r2SCAN+U predicts that KZrVF7 in Pnna has a r2SCAN+U BTE phonon MFP at 50% thermal conductivity accumulation at 300 K of 0.9 nm and a four-phonon scattering fraction for heat-carrying modes at 300 K from the Boltzmann transport equation with r2SCAN+U of 25.1 %.